First-principles data

Q: What does r²SCAN give for Ti2VMo3 (space group Cmmm, orthorhombic)?
A: The optical reflectivity R at 450 nm is 56 %, the optical reflectivity R at 550 nm is 58 %, the optical reflectivity R at 633 nm is 56 % and the optical reflectivity R at 650 nm is 56 %.

Task: estimate the r²SCAN result for VCrMnRu (space group F-43m, cubic).
Answer: optical reflectivity R at 450 nm 57 %, optical reflectivity R at 550 nm 59 %, optical reflectivity R at 633 nm 56 % and optical reflectivity R at 650 nm 56 %

Task: estimate the r²SCAN result for LaAu4Al8Si (space group P4mm, tetragonal).
Answer: optical reflectivity R at 450 nm 49 %, optical reflectivity R at 550 nm 44 %, optical reflectivity R at 633 nm 45 % and optical reflectivity R at 650 nm 46 %

Q: What does r²SCAN give for Ba2Ca6Pt (space group Fm-3m, cubic)?
A: The optical reflectivity R at 450 nm is 48 %, the optical reflectivity R at 550 nm is 62 %, the optical reflectivity R at 633 nm is 57 % and the optical reflectivity R at 650 nm is 57 %.

Task: estimate the r²SCAN result for La2Ni2Sn (space group C2/c, monoclinic).
Answer: optical reflectivity R at 450 nm 53 %, optical reflectivity R at 550 nm 54 %, optical reflectivity R at 633 nm 53 % and optical reflectivity R at 650 nm 54 %

Q: What does r²SCAN give for NiIr8 (space group I4/mmm)?
A: The optical reflectivity R at 450 nm is 73 %, the optical reflectivity R at 550 nm is 76 %, the optical reflectivity R at 633 nm is 76 % and the optical reflectivity R at 650 nm is 76 %.

Q: What does r²SCAN give for LiMgPdSn-type CrFeCoGa?
A: The optical reflectivity R at 450 nm is 44 %, the optical reflectivity R at 550 nm is 61 %, the optical reflectivity R at 633 nm is 62 % and the optical reflectivity R at 650 nm is 62 %.

Task: estimate the r²SCAN result for Sc3Ge2S (space group Immm).
Answer: optical reflectivity R at 450 nm 42 %, optical reflectivity R at 550 nm 40 %, optical reflectivity R at 633 nm 41 % and optical reflectivity R at 650 nm 42 %

Q: What does r²SCAN give for LaIr2P (space group Cmcm, orthorhombic)?
A: The optical reflectivity R at 450 nm is 49 %, the optical reflectivity R at 550 nm is 50 %, the optical reflectivity R at 633 nm is 51 % and the optical reflectivity R at 650 nm is 51 %.

Task: estimate the r²SCAN result for Ta4Nb (space group I4/m, tetragonal).
Answer: optical reflectivity R at 450 nm 44 %, optical reflectivity R at 550 nm 38 %, optical reflectivity R at 633 nm 52 % and optical reflectivity R at 650 nm 58 %

Task: estimate the r²SCAN result for CuAu6Sb (space group P4/mmm, tetragonal).
Answer: optical reflectivity R at 450 nm 58 %, optical reflectivity R at 550 nm 66 %, optical reflectivity R at 633 nm 70 % and optical reflectivity R at 650 nm 72 %

Q: What does r²SCAN give for oP10-chromium tetraboride?
A: The optical reflectivity R at 450 nm is 49 %, the optical reflectivity R at 550 nm is 43 %, the optical reflectivity R at 633 nm is 46 % and the optical reflectivity R at 650 nm is 46 %.

Task: estimate the r²SCAN result for CaAgGe2 (space group Pnma).
Answer: optical reflectivity R at 450 nm 46 %, optical reflectivity R at 550 nm 43 %, optical reflectivity R at 633 nm 44 % and optical reflectivity R at 650 nm 44 %

Q: What does r²SCAN give for Sr4PdAg3 (space group Pmm2)?
A: The optical reflectivity R at 450 nm is 53 %, the optical reflectivity R at 550 nm is 57 %, the optical reflectivity R at 633 nm is 61 % and the optical reflectivity R at 650 nm is 61 %.

Task: estimate the r²SCAN result for ScAgAu2 (space group Pmmn, orthorhombic).
Answer: optical reflectivity R at 450 nm 39 %, optical reflectivity R at 550 nm 54 %, optical reflectivity R at 633 nm 62 % and optical reflectivity R at 650 nm 64 %

Q: What does r²SCAN give for BaPtCuGa (space group R3m, rhombohedral)?
A: The optical reflectivity R at 450 nm is 46 %, the optical reflectivity R at 550 nm is 50 %, the optical reflectivity R at 633 nm is 57 % and the optical reflectivity R at 650 nm is 58 %.

Q: What does r²SCAN give for SmNiIn (space group P-62m, hexagonal)?
A: The optical reflectivity R at 450 nm is 53 %, the optical reflectivity R at 550 nm is 58 %, the optical reflectivity R at 633 nm is 54 % and the optical reflectivity R at 650 nm is 53 %.

Task: estimate the r²SCAN result for Sc2MgZrRh4 (space group R-3m, rhombohedral).
Answer: optical reflectivity R at 450 nm 36 %, optical reflectivity R at 550 nm 41 %, optical reflectivity R at 633 nm 54 % and optical reflectivity R at 650 nm 56 %

Task: estimate the r²SCAN result for La2Au4Sn3Ge (space group P-4m2, tetragonal).
Answer: optical reflectivity R at 450 nm 56 %, optical reflectivity R at 550 nm 56 %, optical reflectivity R at 633 nm 56 % and optical reflectivity R at 650 nm 56 %

Q: What does r²SCAN give for Y5Se2S5 (space group C2/m, monoclinic)?
A: The optical reflectivity R at 450 nm is 22 %, the optical reflectivity R at 550 nm is 17 %, the optical reflectivity R at 633 nm is 14 % and the optical reflectivity R at 650 nm is 14 %.

Task: estimate the r²SCAN result for CrS2 (space group Fd-3m).
Answer: optical reflectivity R at 450 nm 36 %, optical reflectivity R at 550 nm 25 %, optical reflectivity R at 633 nm 23 % and optical reflectivity R at 650 nm 23 %

Task: estimate the r²SCAN result for TaMn3Rh4 (space group P4/mmm, tetragonal).
Answer: optical reflectivity R at 450 nm 50 %, optical reflectivity R at 550 nm 55 %, optical reflectivity R at 633 nm 59 % and optical reflectivity R at 650 nm 59 %

Q: What does r²SCAN give for CaRuIrGa2 (space group P4/nmm)?
A: The optical reflectivity R at 450 nm is 56 %, the optical reflectivity R at 550 nm is 62 %, the optical reflectivity R at 633 nm is 64 % and the optical reflectivity R at 650 nm is 65 %.

Task: estimate the r²SCAN result for HgCd3O4 (space group Pmn2_1, orthorhombic).
Answer: optical reflectivity R at 450 nm 14 %, optical reflectivity R at 550 nm 15 %, optical reflectivity R at 633 nm 16 % and optical reflectivity R at 650 nm 16 %

Q: What does r²SCAN give for GaSnS2 (space group I4/mcm, tetragonal)?
A: The optical reflectivity R at 450 nm is 23 %, the optical reflectivity R at 550 nm is 31 %, the optical reflectivity R at 633 nm is 34 % and the optical reflectivity R at 650 nm is 34 %.

Q: What does r²SCAN give for La3Pd2Ge3 (space group Cmcm, orthorhombic)?
A: The optical reflectivity R at 450 nm is 41 %, the optical reflectivity R at 550 nm is 44 %, the optical reflectivity R at 633 nm is 46 % and the optical reflectivity R at 650 nm is 46 %.

Task: estimate the r2SCAN+rVV10 result for TiNbTe4 (space group C2/m, monoclinic).
Answer: optical reflectivity R at 450 nm 34 %, optical reflectivity R at 550 nm 35 %, optical reflectivity R at 633 nm 35 % and optical reflectivity R at 650 nm 37 %

Q: What does r²SCAN give for Sr2Cu3AgAs4 (space group P-4m2, tetragonal)?
A: The optical reflectivity R at 450 nm is 36 %, the optical reflectivity R at 550 nm is 32 %, the optical reflectivity R at 633 nm is 33 % and the optical reflectivity R at 650 nm is 36 %.

Q: What does r2SCAN+rVV10 give for Pd4AuTe8 (space group R-3m, rhombohedral)?
A: The optical reflectivity R at 450 nm is 56 %, the optical reflectivity R at 550 nm is 60 %, the optical reflectivity R at 633 nm is 62 % and the optical reflectivity R at 650 nm is 64 %.

Task: estimate the r2SCAN+rVV10 result for AgTe2S4 (space group C2/m, monoclinic).
Answer: optical reflectivity R at 450 nm 49 %, optical reflectivity R at 550 nm 43 %, optical reflectivity R at 633 nm 45 % and optical reflectivity R at 650 nm 45 %

Task: estimate the r²SCAN result for Sc4Ni2Ga5 (space group P2/m, monoclinic).
Answer: optical reflectivity R at 450 nm 49 %, optical reflectivity R at 550 nm 50 %, optical reflectivity R at 633 nm 57 % and optical reflectivity R at 650 nm 59 %

Task: estimate the r²SCAN result for ZrTiCSe (space group P-6m2, hexagonal).
Answer: optical reflectivity R at 450 nm 31 %, optical reflectivity R at 550 nm 43 %, optical reflectivity R at 633 nm 44 % and optical reflectivity R at 650 nm 47 %